Calculated properties

In2MoO3 (No. 143) by DFT-r2SCAN -> atomic volume 15.2 A^3/atom
MgNi2TaO6 (No. 146) by CHGNet 0.3.0 (machine-learned potential) -> atomic volume 10.7 A^3/atom
NpCu4Al8 (No. 139), (001)-plane biaxial strain: +3% by DFT-r2SCAN -> atomic volume 15.7 A^3/atom
Mg5Rh4Au (No. 123) by DFT-r2SCAN -> atomic volume 15.2 A^3/atom
ordered Al0.5Ga0.5N (No. 156), ε_[11-20] = -1.2%, uniaxial by DFT-PBEsol -> atomic volume 10.9 A^3/atom
Ca2MgAl (No. 123) by DFT-r2SCAN -> atomic volume 28.2 A^3/atom
Tm2MoSbO8 (No. 65) by r2SCAN+U -> atomic volume 12.7 A^3/atom
ordered AlP0.5Sb0.5 (No. 156), ε_[11-20] = +1.5%, uniaxial by DFT-r2SCAN -> atomic volume 24.9 A^3/atom
CdMg2S3 (No. 119) by DFT-PBEsol -> atomic volume 23.3 A^3/atom
ScZrGa4 (No. 216) by DFT-PBEsol -> atomic volume 16.8 A^3/atom
WCoNiRu (Pmmm) by DFT-r2SCAN -> atomic volume 12.5 A^3/atom
Li4Bi2O5 (No. 2) by DFT-r2SCAN -> atomic volume 12.9 A^3/atom